DFT results

r2SCAN gives Ag3 Hf2 Lu2 Ta1 [P4/nmm] a volume of the conventional unit cell of 333.9 Å³, a number of formula units Z of 2 and a volume per atom of 20.87 Å³. r2SCAN predicts that In1 Pd1 Yb1 [P-62m] has a volume of the conventional unit cell (9 atoms) of 196.3 Å³.